Simulation summary

[DFT-r2SCAN] PdAsTe (space group P2₁3): plasma frequency = 4.15 eV, rms Fermi velocity = 5.46 ×10⁵ m/s, resistivity times mean free path = 16.5 ×10⁻¹⁶ Ω m²
[DFT-r2SCAN] BaCa₃Rh (space group Imm2): plasma frequency = 1.89 eV, rms Fermi velocity = 3.02 ×10⁵ m/s, resistivity times mean free path = 43.8 ×10⁻¹⁶ Ω m², lowest plasma frequency = 1.79 eV, highest plasma frequency = 2.04 eV, resistivity times mean free path along best axis = 40.9 ×10⁻¹⁶ Ω m²
[DFT-r2SCAN] Ta₃NbC₄ (space group Cmmm): plasma frequency = 7.29 eV, rms Fermi velocity = 8.60 ×10⁵ m/s, resistivity times mean free path = 8.15 ×10⁻¹⁶ Ω m², lowest plasma frequency = 7.02 eV, highest plasma frequency = 7.48 eV, resistivity times mean free path along best axis = 7.79 ×10⁻¹⁶ Ω m²
[DFT-r2SCAN] CaZr₂Zn₉ (space group R3̄m): plasma frequency = 4.06 eV, rms Fermi velocity = 5.04 ×10⁵ m/s, resistivity times mean free path = 16.0 ×10⁻¹⁶ Ω m², lowest plasma frequency = 3.97 eV, highest plasma frequency = 4.11 eV, resistivity times mean free path along best axis = 15.7 ×10⁻¹⁶ Ω m²
[r2SCAN+rVV10] Sc₂PBr₂ (space group P3̄m1): plasma frequency = 3.27 eV, rms Fermi velocity = 5.69 ×10⁵ m/s, resistivity times mean free path = 26.7 ×10⁻¹⁶ Ω m², lowest plasma frequency = 0.51 eV, highest plasma frequency = 3.98 eV, resistivity times mean free path along best axis = 17.9 ×10⁻¹⁶ Ω m²
[DFT-r2SCAN] Sc₂NiB₆ (space group Pbam): plasma frequency = 2.74 eV, rms Fermi velocity = 2.87 ×10⁵ m/s, resistivity times mean free path = 20.1 ×10⁻¹⁶ Ω m², lowest plasma frequency = 2.00 eV, highest plasma frequency = 3.68 eV, resistivity times mean free path along best axis = 11.9 ×10⁻¹⁶ Ω m²
[r2SCAN+rVV10] AuAsSe (space group Cm): plasma frequency = 2.85 eV, rms Fermi velocity = 6.55 ×10⁵ m/s, resistivity times mean free path = 42.1 ×10⁻¹⁶ Ω m², lowest plasma frequency = 1.70 eV, highest plasma frequency = 3.33 eV, resistivity times mean free path along best axis = 32.4 ×10⁻¹⁶ Ω m²
[DFT-r2SCAN] CaMg2In (space group Pmmn): plasma frequency = 3.72 eV, rms Fermi velocity = 6.32 ×10⁵ m/s, resistivity times mean free path = 24.0 ×10⁻¹⁶ Ω m², lowest plasma frequency = 3.21 eV, highest plasma frequency = 4.49 eV, resistivity times mean free path along best axis = 18.4 ×10⁻¹⁶ Ω m²
[DFT-r2SCAN] La₅Ni₂Ge₅ (space group C2/m): plasma frequency = 2.00 eV, rms Fermi velocity = 2.37 ×10⁵ m/s, resistivity times mean free path = 33.4 ×10⁻¹⁶ Ω m², lowest plasma frequency = 1.48 eV, highest plasma frequency = 2.62 eV, resistivity times mean free path along best axis = 22.5 ×10⁻¹⁶ Ω m²
[DFT-r2SCAN] BaCoAs₂ (space group Fmm2): plasma frequency = 2.29 eV, rms Fermi velocity = 3.48 ×10⁵ m/s, resistivity times mean free path = 34.1 ×10⁻¹⁶ Ω m², lowest plasma frequency = 0.72 eV, highest plasma frequency = 3.26 eV, resistivity times mean free path along best axis = 16.1 ×10⁻¹⁶ Ω m²
[DFT-r2SCAN] BaSrAg₁₀ (space group Pmmm): plasma frequency = 5.24 eV, rms Fermi velocity = 7.57 ×10⁵ m/s, resistivity times mean free path = 14.7 ×10⁻¹⁶ Ω m², lowest plasma frequency = 4.15 eV, highest plasma frequency = 6.86 eV, resistivity times mean free path along best axis = 9.63 ×10⁻¹⁶ Ω m²
[DFT-r2SCAN] CaPd4Si3 (space group P4/mmm): plasma frequency = 4.94 eV, rms Fermi velocity = 5.52 ×10⁵ m/s, resistivity times mean free path = 11.7 ×10⁻¹⁶ Ω m², lowest plasma frequency = 3.79 eV, highest plasma frequency = 5.42 eV, resistivity times mean free path along best axis = 9.63 ×10⁻¹⁶ Ω m²